Simulation summary

## In2Mn2O7 (space group Fd-3m)
r2SCAN+U results
ΔHf: -1.9 eV atom⁻¹

## magnesia (MgO) (space group P63/mmc)
DFT (r2SCAN) results
ΔHf: -2.9 eV atom⁻¹
expt.: MgO (Fm-3m): formation enthalpy = -3.118 eV/atom